Simulation summary

Compound; Symmetry; Method; Result
RbIn4Br5; P4/mmm; r2SCAN+rVV10; unit-cell volume (10 atoms) 309.5 Å³
BaCaZr2O6; Amm2; PET-OMAD-S (machine-learned potential); unit-cell volume (20 atoms) 286.1 Å³
Ca(IO3)(OH); P1; r2SCAN; unit-cell volume (7 atoms) 112.6 Å³
Ra2PbCoO6; I4/mmm; r2SCAN+U; "unit-cell volume (20 atoms) 295.2 Å³; volume per atom 14.76 Å³"
NiCoTa2Te2; R3m; r2SCAN+rVV10; "unit-cell volume (hexagonal axes) 385.9 Å³; number of atoms in the cell 18"
Cd2PdPtH8; C2/m; r2SCAN+SOC; unit-cell volume (24 atoms) 239.3 Å³
BaSrPtBr; P21/m; MACE-MPA-0 (machine-learned potential); "unit-cell volume 269.5 Å³; number of atoms in the cell 8"
C34H28Cl4Cu2N2O8; P-1; r2SCAN+rVV10; "unit-cell volume 835.4 Å³; number of atoms in the cell 78"
rock-salt SnTe; Fm-3m; LDA; unit-cell volume (Z = 4) 244.2 Å³
HfZr2CN2; I4mm; r2SCAN+SOC; "unit-cell volume (12 atoms) 146.8 Å³; volume per atom 12.23 Å³"
FeCu12In3; P4/mmm; PBEsol; "unit-cell volume 209.1 Å³; number of formula units Z 1"
C10H10Ag3N3O12S2; Pc; r2SCAN+rVV10; "unit-cell volume 842.4 Å³; number of formula units Z 2"